DFT results

## tetragonal ZnAl2S4 (I-4), (102) surface
r2SCAN+rVV10 results
surface energy per unit area: 0.91 J m⁻²

## rhombohedral SnGeTe2 (R3m), (10-14) surface
DFT-r2SCAN results
surface energy per unit area: 0.19 J m⁻²

## orthorhombic Zr2Ru3PdSi3 (Amm2), (110) surface, thickness t = 5.3 Å
DFT-r2SCAN results
surface energy per unit area: 2.14 J m⁻²

## tetragonal Rh4PtAl5 (P4/mmm), (110) surface, thickness t = 6.2 Å
HISS results
remark: doubtful: it includes the strain energy of another functional's geometry
surface energy per unit area: 2.01 J m⁻²

## orthorhombic NbCo (Pnma), (010) surface, thickness t = 4.0 Å
MACE-MPA-0 (machine-learned potential) results
surface energy per unit area: 2.26 J m⁻²

## hexagonal Ni6Si2B (P-62m), (21-31) surface, non-spin-polarized
DFT-r2SCAN results
surface energy per unit area: 2.30 J m⁻²

## TaNbC2 (P63/mmc), (10-13) surface
DFT-r2SCAN results
surface energy per unit area: 2.51 J m⁻²

## orthorhombic SrMgSiO4 (Pnma), (001) surface
DFT-r2SCAN results
surface energy per unit area: 1.31 J m⁻²

## PbO2 (Pnma), (100) surface, 16.3 Å film
MACE-MPA-0 (machine-learned potential) results
surface energy per unit area: 0.51 J m⁻²

## double perovskite NaLa2RuO6, (001) surface
DFT-r2SCAN results
remark: may be polar
surface energy per unit area: 1.29 J m⁻²

## monoclinic BiPO4 (P21/m), (10-1) surface
r2SCAN+rVV10 results
surface energy per unit area: 0.66 J m⁻²

## tetragonal LaZnPO (P4/nmm), (102) surface, ZnO-terminated, with P beneath
DFT-r2SCAN results
surface energy per unit area: 0.72 J m⁻²